crystal; space group; method; remark; magnetic moment per formula unit [μB]
SmSeO3Cl; Pnma; HISS; other calculations of this phase find no net moment; 5.00
NbVRh2Pt2Zn2; C222; r²SCAN+D3(BJ)-ATM; another spin order may be lower; 0.98
Ca6YIr2; C2/c; r2SCAN; -; 0.00
MnCoGe2; P2_1, no. 4; r2SCAN; -; 0.00
BaZn2Si2; I4/mmm, no. 139; PBEsol; -; 0.00
La2AuTl; Amm2, no. 38; r2SCAN; -; 0.00
CaCo2Si3; I4/mmm, no. 139; r2SCAN; the magnetic order is undecided; 0.13
NiAs-type manganese bismuth; -; r2SCAN; -; 3.95
SnIF; Pmn2_1, no. 31; r2SCAN; -; 0.00
CaWN2; P2_1/m, no. 11; r2SCAN; -; 0.00
Pu2VCl8; C2/m, no. 12; r²SCAN+U+rVV10; -; 13.00
tin selenohypodiphosphate (Sn2P2Se6); Pc, no. 7; r²SCAN+rVV10; -; 0.00
Cr6Al2GaC3; C2/m; PBEsol; another spin order may be lower; 3.96
LiNbO3-type TiNiO3; -; LDA; "not the ground state; doubtful: the run may have ended in a false, metastable or unconverged electronic or spin state"; 0.00
HfCrN2; P-6m2, no. 187; r2SCAN; another spin order may be lower; 2.32
double perovskite Ba2TmNbO6; -; PBE; 4f moments left out; 0.00
Cu2Br3; R-3c, no. 167; PBE+D4; another spin order may be lower; 0.78
BaSrTiMnSe6; P3m1, no. 156; PBEsol; another spin order may be lower; 2.80
CaFe9Si2; I4_1/amd, no. 141; PBE; another spin order may be lower; 18.74
CsVAs2Te7; C2, no. 5; BLYP; another spin order may be lower; 1.93
GeNb2Mo4S12; Pnnm, no. 58; r2SCAN; -; 0.00
MnCoNiCd; F-43m, no. 216; LDA; another spin order may be lower; 4.20
Cs4CdNi3F12; R-3m, no. 166; HSE03; other calculations of this phase find no net moment; 6.0
NiHf2GeTe5; P-3m1, no. 164; r²SCAN+rVV10; -; 0.10